We ran DFT-PBE on Au1 C4 Ir1 Rb4 in P3̄m1, trigonal and found that its cell volume (10 atoms) is 277.5 Å³ and its volume per atom is 27.75 Å³.

We ran DFT (LDA) on O6 Sn1 Sr2 Ti1 in I4/m, tetragonal and found that its cell volume is 244.7 Å³ and its number of formula units Z is 2.

When Rb3 Se8 Sn1 U3 in R3̄m, rhombohedral is calculated with r2SCAN+rVV10, the cell volume (hexagonal axes) is 1484 Å³ and the number of formula units Z is 3.

We ran DFT-HSE06 on Li3LuAs2 in P-3m1 and found that its cell volume (6 atoms) is 101.0 Å³.

When Br1 Cl2 Cs1 Sn1 in P4/mbm, tetragonal is calculated with HSEsol, the cell volume is 343.2 Å³, the number of atoms in the cell is 10 and the volume per atom is 34.32 Å³.

We ran PET-MAD-S 1.6 (machine-learned potential) on As1 Ca1 F1 Rh1 in P4/nmm, tetragonal and found that its cell volume is 132.2 Å³, its number of formula units Z is 2 and its volume per atom is 16.53 Å³.

We ran DFT (LDA) on In1 Li2 Pt1 in F4̄3m, cubic and found that its cell volume (Z = 4) is 239.2 Å³ and its volume per atom is 14.95 Å³.

We ran vdW-DF3-opt2 on L21 Ru₂MnGa and found that its cell volume (16 atoms) is 210.6 Å³.

When Ir2 Sn3 in C2/c, monoclinic is calculated with DFT-r2SCAN, the cell volume is 435.4 Å³, the number of formula units Z is 4 and the volume per atom is 21.77 Å³.

When MoNi3 in P63/mmc is calculated with DFT-r2SCAN, the cell volume is 92.82 Å³ and the number of formula units Z is 2.

We ran DFT-PBEsol on PdVGeSi in Pm and found that its cell volume (Z = 2) is 116.4 Å³.

When Ag2 Au4 Cd3 in C2/m, monoclinic is calculated with DFT-HSE06, the cell volume (Z = 2) is 338.1 Å³.

We ran PBEsol+U on tetragonal perovskite strontium zirconate and found that its cell volume is 274.8 Å³ and its number of atoms in the cell is 20.

We ran MACE-MPA-0 (machine-learned potential) on Hf3 O8 Zr1 in P4̄m2, tetragonal and found that its cell volume is 136.8 Å³, its number of atoms in the cell is 12 and its volume per atom is 11.40 Å³.

When Be2 Sc1 in Fd3̄m, cubic is calculated with DFT-r2SCAN, the cell volume (Z = 8) is 309.1 Å³.

When Hf5 Hg1 in P4/mmm, tetragonal is calculated with DFT (LDA), the cell volume is 123.0 Å³, the number of atoms in the cell is 6 and the volume per atom is 20.50 Å³.

We ran PET-MAD-S 1.6 (machine-learned potential) on SrCaF4 in R-3m and found that its cell volume (hexagonal axes) is 267.5 Å³, its number of atoms in the cell is 18 and its volume per atom is 14.86 Å³.

When Al1 Ga1 Hg1 Te4 in I4̄, tetragonal is calculated with r2SCAN+D3(BJ), the cell volume (14 atoms) is 449.0 Å³.

We ran AM05 on Cs3 F1 Te1 in Pm3̄m, cubic and found that its cell volume is 199.4 Å³ and its number of atoms in the cell is 5.

When cubic boron arsenide in F4̄3m, cubic is calculated with DFT-HSE06, the cell volume is 108.5 Å³, the number of formula units Z is 4 and the volume per atom is 13.57 Å³.

We ran DFT-r2SCAN on LiMg7Sn3VO16 in P2 and found that its cell volume is 314.2 Å³ and its number of atoms in the cell is 28.

We ran vdW-DF2 on C15 TaV₂ in Fd3̄m, cubic and found that its cell volume (Z = 8) is 379.7 Å³.

We ran DFT-PBE on Si1 Sn1 in P6̄m2, hexagonal and found that its cell volume is 111.1 Å³ and its number of formula units Z is 2.

When Be1 Fe2 Ni1 Sc4 in R3̄m, rhombohedral is calculated with DFT-PBEsol, the cell volume (hexagonal axes, 72 atoms) is 1107 Å³.

We ran r2SCAN+rVV10 on Br6 Ca1 Sr2 in R3̄m, rhombohedral and found that its cell volume (hexagonal axes, Z = 3) is 946.3 Å³.

When ScSe3 in Cmcm is calculated with r2SCAN+D3(BJ), the cell volume (Z = 4) is 335.4 Å³ and the volume per atom is 20.96 Å³.

When C₆H₄F₄Br₂Bi₂ in P1̄, triclinic is calculated with DFT (LDA), the cell volume (Z = 1) is 284.8 Å³ and the volume per atom is 15.82 Å³.

We ran DFT-PBE on w-BN in P63mc and found that its cell volume is 23.87 Å³ and its number of atoms in the cell is 4.

We ran DFT-PBEsol on In2AlAsSb2 in P3m1 and found that its cell volume is 184.2 Å³ and its number of formula units Z is 1.

When Ga2 Ni3 Pt1 in Cmmm, orthorhombic is calculated with DFT-r2SCAN, the cell volume (Z = 2) is 148.0 Å³.

We ran r2SCAN+rVV10 on cadmium diarsenide (CdAs₂) in P3̄m1, trigonal and found that its cell volume is 64.74 Å³, its number of atoms in the cell is 3 and its volume per atom is 21.58 Å³.

We ran DFT-PBEsol on K1 La1 O6 Ti2 in Pmm2, orthorhombic and found that its cell volume is 117.9 Å³ and its number of atoms in the cell is 10.